C10H9N3OS (P-1) by r2SCAN+rVV10 → number of 2p electrons per carbon atom in filled states 2.7, mean energy of the filled carbon 2p states measured from the valence band edge -5.05 eV, number of 1s electrons per hydrogen atom in filled states 0.6, mean energy of the filled hydrogen 1s states measured from the valence band edge -6.53 eV, number of 2p electrons per oxygen atom in filled states 4.7, mean energy of the filled oxygen 2p states measured from the valence band edge -3.54 eV
Ac5U2S12 (C2/m) by r2SCAN+rVV10 → number of 6d electrons per actinium atom in filled states 1.7, number of 5f electrons per actinium atom in filled states 0.4, actinium 5f band centre (filled states only, Fermi level at zero) -2.80 eV, number of 6d electrons per uranium atom in filled states 2.5, number of 5f electrons per uranium atom in filled states 2.8, uranium 5f band centre (filled states only, Fermi level at zero) -1.32 eV
LiEu2RuO6 (P21/c) by r²SCAN → number of 5d electrons per europium atom in filled states 1.1, mean energy of the filled europium 5d states measured from the valence band edge -3.37 eV, number of 4f electrons per europium atom in filled states 6.2, mean energy of the filled europium 4f states measured from the valence band edge -1.20 eV, number of 4d electrons per ruthenium atom in filled states 5.5, mean energy of the filled ruthenium 4d states measured from the valence band edge -4.29 eV
K6Au2I3Cl (C2/m) by r2SCAN+rVV10 → number of 3p electrons per chlorine atom in filled states 5.8, mean energy of the filled chlorine 3p states measured from the valence band edge -1.99 eV
double perovskite Ba2LuSbO6 by r²SCAN → number of 5p electrons per barium atom in filled states 5.9, mean energy of the filled barium 5p states measured from the valence band edge -10.51 eV, number of 5d electrons per lutetium atom in filled states 1.4, mean energy of the filled lutetium 5d states measured from the valence band edge -2.55 eV, number of 4f electrons per lutetium atom in filled states 14, mean energy of the filled lutetium 4f states measured from the valence band edge -1.46 eV
ScZrRuCu (F-43m) by r²SCAN → number of 3d electrons per copper atom in filled states 9.7, copper 3d band centre (filled states only, Fermi level at zero) -3.47 eV
Th2CoB10 (Pbam) by r²SCAN → number of 2p electrons per boron atom in filled states 2.4, boron 2p band centre (filled states only, Fermi level at zero) -5.34 eV
La8RuIn2 (C2/m) by r²SCAN → number of 5s electrons per indium atom in filled states 1.2, indium 5s band centre (filled states only, Fermi level at zero) -5.32 eV, number of 5p electrons per indium atom in filled states 2.2, indium 5p band centre (filled states only, Fermi level at zero) -1.32 eV